Simulation summary

PBEsol+DMFT at 600 K, paramagnetic gives NaFe2F6 (space group P312) (double counting: following, kelvin: 600) a maximum persistent local magnetic moment along one axis in the paramagnetic state (DMFT) of 4.8 μB and a largest equal-time local moment along one axis in DMFT of 4.86 μB. PBEsol+DMFT at 600 K, paramagnetic predicts that MnB2O4 (space group I-4) (double counting: following, kelvin: 600) has a maximum persistent local magnetic moment along one axis in the paramagnetic state (DMFT) of 4.9 μB and a largest equal-time local moment along one axis in DMFT of 4.88 μB. PBEsol+DMFT at 600 K, paramagnetic predicts that tetragonal lithium cobalt silicate (Li2CoSiO4) (space group I-4) (double counting: following, kelvin: 600) has a maximum persistent local magnetic moment along one axis in the paramagnetic state (DMFT) of 2.9 μB and a largest equal-time local moment along one axis in DMFT of 2.89 μB. PBEsol+DMFT at 600 K, paramagnetic gives monoclinic cesium chromium trichloride (CsCrCl3) (space group C2/c) a maximum persistent local magnetic moment along one axis in the paramagnetic state (DMFT) of 3.9 μB. PBEsol+DMFT at 1200 K, paramagnetic gives rhombohedral AlCrO3 (space group R-3) (double counting: following, kelvin: 1200) a maximum persistent local magnetic moment along one axis in the paramagnetic state (DMFT) of 2.9 μB and a largest equal-time local moment along one axis in DMFT of 3.07 μB. PBEsol+DMFT at 600 K, paramagnetic predicts that MnNbCl6 (space group R3) (double counting: following, kelvin: 600) has a maximum persistent local magnetic moment along one axis in the paramagnetic state (DMFT) of 4.9 μB and a largest equal-time local moment along one axis in DMFT of 4.87 μB. PBEsol+DMFT at 600 K with U = 10.3 eV, paramagnetic gives T-La2CuO4 (space group I4/mmm) (u: 10.3, double counting: following, kelvin: 600) a maximum persistent local magnetic moment along one axis in the paramagnetic state (DMFT) of 0.8 μB and a largest equal-time local moment along one axis in DMFT of 0.92 μB.